Simulation summary

crystal & symmetry & system & experiment & functional & remark & result \\
\hline
Ti3Ge & Pm-3n & - & - & PET-OMAD-S (machine-learned potential) & - & cell volume per atom 15.4 Å³ per atom \\
IrPTe & Pca21 & - & - & r²SCAN & - & average electron effective mass 0.61 m0 \\
Ta$_2$Sn$_3$S$_2$Se$_8$ & P3m1, trigonal & - & - & DFT-LDA & - & density of states N(E) averaged over approximately E$_F$ ± 0.4 eV 0.304 states/eV per atom \\
CuLu3Sb2Te2 & P-4m2 & - & - & r²SCAN & - & frequency of the lowest Γ-point optical mode (negative values denote imaginary frequencies) 19.15 1/cm \\
Be$_3$CrO$_6$ & P$\bar{4}$2$_1$m, tetragonal & - & - & r2SCAN+rVV10 & - & density 3.24 g/cm^3; energy above the convex hull of competing phases 68 meV/atom; cohesive energy 5.68 eV per atom \\
LiYb2OsO6 & P21/c & - & - & r²SCAN & - & unsigned on-site spin magnetic moment (Yb, w/ SOC) 0.74 Bohr magnetons; unsigned on-site spin magnetic moment (Os, w/ SOC) 1.14 Bohr magnetons \\
SrPuO$_2$Cl & P2$_1$/m, monoclinic & - & - & HSE & - & calculated VBM–CBM gap 2.24 eV \\
Ca$_2$GaTaO$_6$ & C2/m, monoclinic & - & - & r²SCAN & - & average QTAIM atomic volume of Ca 11.7 Å³; average QTAIM atomic volume of Ga 6.7 Å³; average QTAIM atomic volume of Ta 8.7 Å³; average QTAIM atomic volume of O 12.8 Å³ \\
Y6NiAs2 & P-62m & - & - & r²SCAN & - & relative change in magnetic moment per unit volumetric strain, (dM/M)/(dV/V) 0.21; hydrostatic bulk modulus 68.1 GPa \\
La8Sb3AsTe4 & R-3m & 121Sb Mössbauer spectrum & - & r2SCAN+rVV10 & - & isomer shift (IS) at the Sb site relative to InSb 1.20 mm/s; Sb quadrupole coupling constant -0.64 mm/s; EFG V$_{zz}$ (Sb) 1.47 ×10²¹ V/m²; EFG asymmetry parameter η at the Sb site 0.13 \\
Ag$_5$PS$_4$Br$_2$ & Amm2, orthorhombic & - & - & HSE & - & calculated minimum vertical gap between the valence and conduction bands 2.74 eV; calculated SOC-corrected band gap 2.43 eV \\
glassy Si$_{0.649}$B$_{0.351}$:H (6 at.% H, mass density 2.066 g cm⁻³) & - & - & - & r2SCAN+rVV10 & a learned potential made the glass; this method failed its lab check; its conductivities tend to be low & harmonic Allen-Feldman heat conductivity at 300 K 0.622 W m-1 K-1; thermal diffusivity at 300 K 0.358 mm²/s \\
ScFe$_3$Ge$_2$ & P6/mmm, hexagonal & - & - & r²SCAN & - & unscreened intraband plasma energy 1.62 eV; lowest of the three principal unscreened plasma energies 1.44 eV; lowest volume plasmon energy E$_p$ 17.46 eV; LSPR quality factor −ε′/ε″ (λ = 633 nm) 0.04; solar absorptance α$_s$ (opaque) 44 %; light transmittance τ$_v$ of a 10 nm layer 24 % \\
MgSnTe$_2$ & R$\bar{3}$m, rhombohedral & conduction electrons & - & r2SCAN + spin-orbit coupling & The undoped crystal's own electrons and holes change the coefficient by 10 μV/K or more up to 10²⁰ per cm³ at 300 K, up to 10²⁰ at 600 K and up to 10²⁰ at 900 K, and the second set's often at heavier doping and lower temperature too. Those values hang on the overlap, and on giving electrons and holes the same relaxation time. r2SCAN can close a real gap. HSE06 gives these bands no gap & 900 K Seebeck coefficient when doped to 1e+18 carriers per cubic centimeter -105 uV/K; 900 K Seebeck coefficient when doped to 1e+19 carriers per cubic centimeter -114 uV/K; 900 K Seebeck coefficient when doped to 1e+20 carriers per cubic centimeter -158 uV/K; 900 K Seebeck coefficient when doped to 1e+21 carriers per cubic centimeter -92 uV/K \\
Nb$_5$SnGe$_2$ & I4/mcm, tetragonal & - & - & r²SCAN & - & density of states at the Fermi level with spin-orbit coupling 0.47 per eV per atom \\
Mn$_5$(SO$_3$)$_2$(SO$_4$)(OH)$_4$·2H$_2$O & P2$_1$/m, monoclinic & - & - & r2SCAN+U & - & formation energy relative to the convex hull 31 meV/atom; density 3.04 g/cm^3 \\
RbCuZrSe3 & P21/m & - & - & r2SCAN+rVV10 & - & electron effective mass along [010] 0.30 m0; conduction-band effective mass 4° off the bc-plane normal 1.7 m0; electron effective mass m$_e$* at 4° from c 5.5 m0 \\
BaRhAsO$_6$ & P312, trigonal & - & - & r²SCAN & - & nearest-neighbour As–O distance 1.84 angstrom; nearest-neighbour Rh–O distance 1.95 angstrom; nearest-neighbour Ba–O distance 2.69 angstrom \\
Mg$_3$Y$_3$Zn$_2$Al & P31m, trigonal & neutral Zn-site vacancy ($\mathrm{V_{Zn}}$), calculated in a cell of 27 atoms & - & HSE & - & density of states N(E) averaged over approximately E$_F$ ± 0.4 eV 0.555 states/eV per atom \\
NiPd$_4$Pt & P2/m, monoclinic & - & - & r²SCAN & - & mean Bader effective charge Q$_B$ of Ni 0.48 e; mean Bader effective charge Q$_B$ of Pd -0.04 e; mean Bader effective charge Q$_B$ of Pt -0.31 e \\
Y$_6$NiBr$_{10}$ & P$\bar{1}$, triclinic & conduction electrons & - & r2SCAN + spin-orbit coupling & The undoped crystal's own electrons and holes change the coefficient by 10 μV/K or more up to 10¹⁸ per cm³ at 600 K and up to 10¹⁹ at 900 K, and the second set's often at heavier doping and lower temperature too. Those values hang on the gap, and on giving electrons and holes the same relaxation time. r2SCAN usually makes a gap too narrow. HSE06 gives these bands a gap of 0.86 eV & 300 K Seebeck coefficient when doped to 1e+18 carriers per cubic centimeter -547 uV/K; 300 K Seebeck coefficient when doped to 1e+19 carriers per cubic centimeter -352 uV/K; 300 K Seebeck coefficient when doped to 1e+20 carriers per cubic centimeter -181 uV/K; 300 K Seebeck coefficient when doped to 1e+21 carriers per cubic centimeter -56 uV/K \\
beta-Ga2Se3 & Cc & +2% uniaxial strain along [001] & unstrained Ga2Se3 (β, Cc): band gap = 1.96 eV (300 K, indirect, electroabsorption) & HSEsol & - & calculated VBM–CBM gap 1.98 eV \\
Mg$_3$In$_6$Ga$_2$ & I4/mmm, tetragonal & - & - & r²SCAN & - & EFG V$_{zz}$ (Ga) -2.26 ×10²¹ V/m²; EFG asymmetry parameter η at the Ga site 0.00; magnitude of C$_Q$(Ga) 9.35 MHz; position of the highest-frequency peak in the gallium NQR spectrum 4.67 MHz \\
Sb$_2$OTe$_2$ & C2/m, monoclinic & - & - & r2SCAN + spin-orbit coupling & The undoped crystal's own electrons and holes change the coefficient by 10 μV/K or more up to 10¹⁹ per cm³ at 300 K, up to 10²⁰ at 600 K and up to 10²⁰ at 900 K, and the second set's often at heavier doping and lower temperature too. Those values, of which some even have their sign reversed, hang on the gap, and on giving electrons and holes the same relaxation time. r2SCAN usually makes a gap too narrow. HSE06 gives these bands a gap of 0.35 eV & undoped electrical conductivity over relaxation time at 300 K 0.20 ×10¹⁸ per Ω m s; undoped electrical conductivity over relaxation time at 600 K 2.9 ×10¹⁸ per Ω m s; undoped electrical conductivity over relaxation time at 900 K 8.0 ×10¹⁸ per Ω m s \\